DFT results

When LiCr₅S₈ (space group No. 8) is calculated with DFT (r2SCAN), the antiferromagnetic transition temperature is 124 K, the MFA critical temperature Tc is 239 K, the paramagnetic Curie temperature θp is 37 K, the total magnon bandwidth W_mag is 62 meV and the spin-wave velocity along the fastest direction is 3.7 km s⁻¹.
We ran DFT (r2SCAN) on Y2Fe2Si2B (space group C2/m) (remark: The state that began with all its spins parallel has lost its moments, and lies 29 meV per spin above this order in r2SCAN, which is far less than parallel spins do in the model. So its spins don't follow the model, and none of these values can be relied on) and found that its antiferromagnetic transition temperature is 349 K, its MFA critical temperature Tc is 524 K, its paramagnetic Curie temperature θp is -807 K, its total magnon bandwidth W_mag is 365 meV and its spin-wave velocity along the fastest direction is 150 km s⁻¹.
We ran r2SCAN+U on FeAsO₄ (space group No. 2) and found that its antiferromagnetic transition temperature is 38 K, its MFA critical temperature Tc is 91 K and its paramagnetic Curie temperature θp is -120 K.
When CrCoZn₂ (space group No. 99) is calculated with DFT (r2SCAN), the antiferromagnetic transition temperature is 1130 K, the MFA critical temperature Tc is 1750 K, the paramagnetic Curie temperature θp is -2090 K, the total magnon bandwidth W_mag is 344 meV, the spin-wave velocity along the fastest direction is 110 km s⁻¹ and the minimum spin-wave velocity is 69 km s⁻¹.
When LaFeIn (space group C2/m) is calculated with DFT (r2SCAN), the antiferromagnetic transition temperature is 363 K, the MFA critical temperature Tc is 815 K, the paramagnetic Curie temperature θp is 731 K and the total magnon bandwidth W_mag is 454 meV.
We ran DFT (r2SCAN) on ScTi₂Zn₃ (space group No. 123) and found that its antiferromagnetic transition temperature is 150 K, its MFA critical temperature Tc is 255 K and its total magnon bandwidth W_mag is 311 meV.
We ran r2SCAN+U on AcCrO₄ (space group No. 141) and found that its antiferromagnetic transition temperature is 18 K, its MFA critical temperature Tc is 26 K, its paramagnetic Curie temperature θp is -32 K, its total magnon bandwidth W_mag is 14 meV and its spin-wave velocity along the fastest direction is 5.6 km s⁻¹.
We ran DFT (r2SCAN) on Sr2Cr2O5N (space group P4/mmm) and found that its antiferromagnetic transition temperature is 88 K, its MFA critical temperature Tc is 641 K, its paramagnetic Curie temperature θp is 390 K, its total magnon bandwidth W_mag is 533 meV, its spin-wave velocity along the fastest direction is 50 km s⁻¹ and its minimum spin-wave velocity is 34 km s⁻¹.